Calculated properties

We ran r2SCAN+rVV10 on Cd$_2$PbAs$_2$ (space group P$\bar{3}$m1) and found that its interband onset is 0.52 eV, its sunlight absorbed by an opaque piece is 43 %, its daylight through a 10 nm film is 13 %, its width of hyperbolic range is 0.00 eV and its mean interband ε2 from 800 to 2500 nm is 14.